Compound	Symmetry	Functional	Result
C15 SrIr2	-	r2SCAN meta-GGA	unit cell volume (Z = 8) 456.5 Å³
Gd2IrPb	P4/mmm, no. 123	r2SCAN meta-GGA	unit cell volume 98.28 Å³; number of atoms in the cell 4; volume per atom 24.57 Å³